GGA-PBEsol gives Ga3In2As4Sb (R3m) a unit cell volume (hexagonal axes) of 781.4 Å³ and a number of formula units Z of 3.

r²SCAN predicts that BaNiC2 (Amm2) has a unit cell volume (Z = 2) of 126.0 Å³ and a volume per atom of 15.75 Å³.

PET-OMat-S (machine-learned potential) gives cubic double perovskite Ba2GdNbO6 a unit cell volume (40 atoms) of 639.2 Å³ and a volume per atom of 15.98 Å³.

r2SCAN+rVV10 gives MgPdBi2 (P3m1) a unit cell volume of 2039 Å³ and a number of formula units Z of 20.

r2SCAN+SOC gives ordered Sn0.6Ge0.4 (Imm2) a unit cell volume of 602.0 Å³, a number of atoms in the cell of 20 and a volume per atom of 30.10 Å³.

PET-OMat-S (machine-learned potential) gives MgZn2O3 (P3m1) a unit cell volume of 148.2 Å³ and a number of formula units Z of 2.

HSE predicts that CsHTe (P21/m) has a unit cell volume (6 atoms) of 247.7 Å³.

HISS predicts that Au2In (Fd-3m) has a unit cell volume of 484.3 Å³ and a number of formula units Z of 8.